DFT results

compound; space group; functional; vibrational entropy (50 K) [J/(mol K)]; vibrational entropy (100 K) [J/(mol K)]; vibrational entropy (200 K) [J/(mol K)]; vibrational entropy (298 K) [J/(mol K)]; vibrational entropy (600 K) [J/(mol K)]; vibrational entropy (1000 K) [J/(mol K)]; observed
hexagonal LiMnO₄·3H₂O; P6₃mc, hexagonal; r2SCAN+rVV10; 18; 61; 152; 230; 405; 556; -
alpha-magnesium orthosilicate (Mg2SiO4); -; DFT-r2SCAN; 1.4; 13.3; 53.2; 93.1; 189.7; 272.3; standard entropy = 95.2 J/(mol K) (forsterite, 298 K, calorimetry)
Ba2Ag2AsP; P-6m2; r2SCAN+rVV10; 40.8; 108.0; 198.0; 255.0; 358.2; 433.8; -
monoclinic InMg₂AgSe₄; Cm, monoclinic; r2SCAN+rVV10; 59.2; 130.4; 238.4; 311.2; 446.4; 547.2; -